Computed values

MoTe<sub>2</sub> (#187), pressure: 2 GPa / r2SCAN+rVV10 / unit cell dimension a: 3.510 Å / c lattice constant: 21.35 Å / volumetric mass density: 7.677 g/cm3 / average nearest-neighbour interatomic distance: 2.712 Å / avg. NN distance at the Te site (3 neighbors): 2.712 Å [experimental value: MoTe2 (P63/mmc) at ambient pressure: density = 7.7 g/cm³]
ScIr<sub>3</sub>B (#221) / PBEsol + SOC / (1/ρ)(dρ/dT) at 300 K: 0.35 % per K / resistivity ρ at T = 77 K: 5.4 uOhm cm / electrical resistivity ρ at 300 K of a 8 nm wire oriented along the most favourable of the three axes: 46 uOhm cm / 300 K current-weighted mean free path of conduction electrons: 5.2 nm / Drude lifetime τ<sub>D</sub> at T = 300 K: 11 fs / Wiedemann–Franz electronic thermal conductivity at 300 K: 26 W/(m K)
Hf<sub>2</sub>AsPS<sub>2</sub> (#44) / r²SCAN / shear modulus G: 80.0 GPa / Young modulus: 196 GPa / Poisson's ratio ν: 0.23 / volumetric mass density: 7.98 g/cm3 / incompressibility K: 118 GPa / universal anisotropic index: 0.39
Bi<sub>2</sub>Si<sub>2</sub>O<sub>7</sub> (#12), F<sub>O</sub> center, Wyckoff position 8j (0.25, 0.15, 0.25), chemical potential limit giving the lowest defect formation energy / r2SCAN with HSE06 band edges (remark: further charges may be stable) / formation energy (charge +1, Fermi level at VBM): -1.81 eV / formation energy (charge 0, Fermi level at VBM): 0.74 eV / formation energy (charge -1, Fermi level at VBM): 4.42 eV